La3Cu [Imm2] by DFT-r2SCAN -> volume of the conventional unit cell 242.1 Å³, number of atoms in the cell 8, volume per atom 30.26 Å³
Ba8Au5 [C2/m] by DFT-r2SCAN -> volume of the conventional unit cell (52 atoms) 2140 Å³
α-WSi2 by DFT-PBEsol -> volume of the conventional unit cell 80.27 Å³, number of formula units Z 2
CdZnS2 [P3m1] by PET-OMAD-S (machine-learned potential) -> volume of the conventional unit cell 87.59 Å³, number of formula units Z 1
PtAuAs2 [P-3m1] by DFT-r2SCAN -> volume of the conventional unit cell (4 atoms) 76.99 Å³
Ag [Cmcm] by DFT-PBEsol -> volume of the conventional unit cell (4 atoms) 69.79 Å³, volume per atom 17.45 Å³
Cs2Pt3S4 [Fmmm] by r2SCAN+rVV10 -> volume of the conventional unit cell (Z = 4) 943.2 Å³, volume per atom 26.20 Å³
Rh4Co [C2/m] by DFT-HSE06 (remark: doubtful) -> volume of the conventional unit cell 134.2 Å³, number of formula units Z 2, volume per atom 13.42 Å³